Computed values

Compound; Space group; System; Method; Maximum first-shell Rh–neighbour separation r_max [Å]; Mean ε_trans [%]
Ru2RhNiAl4; Pmm2; -3% uniaxial strain along [100]; DFT-r2SCAN; 2.995; 0.835